{"formula": "CdBeTiSe4", "sg": "I-4", "xc": "PBEsol+DMFT", "maximum PM-phase persistent d-shell moment [Bohr magnetons]": 0.000, "maximum equal-time d-shell moment [Bohr magnetons]": 1.475}
{"formula": "MgAgAs-type TiPtGe", "case": "v_Ti", "xc": "r2SCAN with HSE06 band edges", "(2-/3-) thermodynamic transition level above the valence band edge [eV]": 0.73, "(2-/3-) thermodynamic transition level below the conduction band edge [eV]": 0.90, "(3-/4-) thermodynamic transition level above the valence band edge [eV]": 0.82, "(3-/4-) thermodynamic transition level below the conduction band edge [eV]": 0.81}
{"formula": "hexagonal CaAl2O4", "case": "at 600 K", "xc": "DFT-r2SCAN", "wavenumber below which vibrational modes carry 50% of the heat current [cm^-1]": 76, "wavenumber below which vibrational modes carry 90% of the heat current [cm^-1]": 426}
{"formula": "Tl3SbS4", "sg": "P-1", "xc": "r2SCAN with spin–orbit coupling", "relaxation-time-normalized electrical conductivity of the undoped crystal along its most conductive axis at 900 K [×10¹⁸ per Ω m s]": 0.0010, "electrical conductivity divided by relaxation time (undoped, second-best conducting axis, 900 K) [×10¹⁸ per Ω m s]": 0.00078, "smallest eigenvalue of the σ/τ tensor at zero doping and 900 K [×10¹⁸ per Ω m s]": 0.00071}
{"formula": "CaPdZn2", "sg": "Pnma", "xc": "DFT-r2SCAN", "ρ × λ (worst axis) [×10⁻¹⁶ Ω m²]": 21.5}
{"formula": "YbPt", "sg": "Pnma", "xc": "DFT-r2SCAN", "ρ × λ (worst axis) [×10⁻¹⁶ Ω m²]": 33.8}
{"formula": "Cs2SnCl4I2", "sg": "I4/mmm", "xc": "DFT-r2SCAN", "me* [m0]": 0.45}
{"formula": "Hf2Co2Ir", "sg": "P4/mbm", "xc": "DFT-r2SCAN", "magnetic moment per atom [μB per atom]": 0.00}
{"formula": "Y3Cu4Zn4", "sg": "Immm", "xc": "DFT-r2SCAN", "mean atoms-in-molecules (AIM) basin volume for Y [Å^3]": 16.1, "mean atoms-in-molecules (AIM) basin volume for Cu [Å^3]": 19.3, "mean atoms-in-molecules (AIM) basin volume for Zn [Å^3]": 18.3}
{"formula": "La2ZnVO6", "sg": "P2_1/c", "xc": "r2SCAN+U", "elastic shear modulus [GPa]": 69.1, "Young modulus [GPa]": 182, "transverse contraction ratio": 0.31, "density [g/cm3]": 6.69, "bulk modulus −V(∂P/∂V) [GPa]": 161, "A^U": 0.15}
{"formula": "NaH2AsO4·H2O", "sg": "P2_12_12_1", "xc": "DFT-r2SCAN", "energy offset between the first and second valence bands [eV]": 0.00}
{"formula": "PrSb5O12", "sg": "R-3m", "xc": "DFT-r2SCAN", "mean atoms-in-molecules (AIM) basin volume for Pr [Å^3]": 16.2, "mean atoms-in-molecules (AIM) basin volume for Sb [Å^3]": 14.1, "mean atoms-in-molecules (AIM) basin volume for O [Å^3]": 13.8}